Computed values

compound & symmetry & functional & result \\
\hline
HfTiTe$_{4}$ & P$\bar{4}$m2, tetragonal & PBE & cell volume 173.4 Å³; number of formula units Z 1 \\
Ti$_{2}$IrZn & P4/mmm, tetragonal & r2SCAN & cell volume 60.00 Å³; number of atoms in the cell 4 \\
Li2O & Fm-3m & PET-OMAD-S (machine-learned potential) & cell volume (Z = 4) 96.03 Å³ \\
rock-salt AgCl & - & MS2 & cell volume 169.7 Å³; number of atoms in the cell 8; volume per atom 21.21 Å³ \\